r2SCAN+U+rVV10 gives Np2CrCl8 (space group C2/m, monoclinic) a hole mass within layers of 3.1 m_e, a hole density of states mass of 5.6 m_e, an effective density of valence states at 300 K of 3.3e+20 per cm³, a distance to the next valence band of its spin of 1.23 eV and a distance to the valence top of the other spin of 0.36 eV.